| Compound | Symmetry | Theory | Result |
|---|---|---|---|
| ZB gallium arsenide | - | GFN1-xTB (tight binding) | unit cell volume (8 atoms) 192.8 Å³; volume per atom 24.10 Å³ |
| trigonal PtSnTiSe6 | P3m1, #156 | optB88-vdW | unit cell volume (9 atoms) 212.7 Å³ |
| ZrSn2O6 | P-31m | DFT-r2SCAN | unit cell volume (Z = 1) 110.1 Å³ |
| rhombohedral Ce2SiBr2 | R-3m, #166 | r2SCAN+rVV10 | unit cell volume (hexagonal axes) 482.0 Å³; number of formula units Z 3 |
| tetragonal NaLiSO4 (lithium sodium sulfate) | I-4, #82 | DFT-r2SCAN | unit cell volume (14 atoms) 165.9 Å³ |
| hexagonal FeMnGe | - | DFT-PBE | unit cell volume 75.48 Å³; number of formula units Z 2 |
| trigonal Cr2CuSe4 | P-3m1, #164 | DFT-r2SCAN | unit cell volume (14 atoms) 279.0 Å³; volume per atom 19.93 Å³ |
| hexagonal YSi2 (yttrium disilicide) | P6/mmm, #191 | PET-OMat-S (machine-learned potential) | unit cell volume 57.41 Å³; number of atoms in the cell 3 |